DFT results

Pd3S3Se2Te [Cm] | rVV10 | volume of the conventional unit cell (Z = 2): 364.7 Å³
magnesium silver phosphide (MgAgP) [P-62m] | PBE | volume of the conventional unit cell: 159.8 Å³ | number of formula units Z: 3
hexagonal close-packed aluminum | r²SCAN | volume of the conventional unit cell (2 atoms): 31.92 Å³ | volume per atom: 15.96 Å³
Sr-Pt-Ga compound SrPt6Ga4 [P-6m2] | r²SCAN | volume of the conventional unit cell: 184.0 Å³ | number of formula units Z: 1